cerium iron silicide (CeFeSi2) [Cmcm, No. 63] by PBE → net magnetic moment per formula unit 0.00 μB
Zr2CrPd3 [P-3m1] by PBE → magnetic moment 3.45 μB/formula unit
cobalt oxide (Co2O) [P-31m, No. 162] by PBEsol (remark: another spin order may be lower) → total spin moment per formula unit 4.16 μB
Sc2ZrTlP2S2 [P63/mmc] by r2SCAN → magnetic moment 0.00 μB per formula unit
MgRh2S4 [Fd-3m] by r2SCAN → total spin moment 0.00 μB per formula unit
lanthanum platinum oxide (La2Pt2O7) [Fd-3m, No. 227] by r2SCAN → net moment per formula unit 0.00 μB
zinc-blende InAs [F-43m] by rev-vdW-DF2 → total magnetic moment 0.00 μB per formula unit
thorium platinum boride (ThPt3B) [P4mm, No. 99] by PBE → magnetic moment 0.00 μB/formula unit
cesium gold iodide (Cs3AuI2) [P-3m1, No. 164] by r²SCAN+rVV10 → total magnetic moment 0.00 μB/formula unit
ScO(NH2) [Pmmn] by r²SCAN+rVV10 → total magnetic moment 0.00 μB/formula unit
potassium vanadium oxide (K4V2O7) [C2/m, No. 12] by r2SCAN → net moment 0.00 μB/formula unit
Ge2Sb2Se5 [P-3m1, No. 164] by r²SCAN+D4 → magnetic moment per formula unit 0.00 μB
lead tin sulfide (PbSnS2) [P4/mmm, No. 123] by r²SCAN+rVV10 → net magnetic moment 0.00 μB per formula unit
nickel niobium oxide (NiNbO4) [I41md, No. 109] by HSE06 → total spin moment 1.00 μB per formula unit
Mg2VSe4F [P21, No. 4] by r²SCAN+rVV10 (remark: the magnetic order is undecided) → total magnetic moment per formula unit 1.07 μB
Y3Ga5O12 [Ia-3d] by r2SCAN → total spin moment 0.00 μB per formula unit